{"compound": "CaAg2F8", "space_group": "I422", "system": "at 300 K", "method": "r2SCAN", "3rd-order/2nd-order force ratio in percent for thermal displacements with classical statistics": 18, "four-phonon scattering as a percentage of all scattering of heat-carrying phonons": 26, "wave-like tunneling share of κ_L in percent": 18}
{"compound": "Ge6TaZr2", "space_group": "C222", "method": "LDA", "N(E) within ~0.2 eV of E_F [states/eV per atom]": 0.317}
{"compound": "F3K2", "space_group": "Imma", "method": "r2SCAN", "hull distance [meV/atom]": 21, "cohesive energy [eV per atom]": 3.25, "mass per unit volume [g/cm^3]": 2.32}
{"compound": "La2Co4GaAl", "space_group": "P-3m1", "method": "r2SCAN", "ρλ along the worst axis [×10⁻¹⁶ Ω m²]": 20.0, "charge-current spin polarization P_j [%]": 28}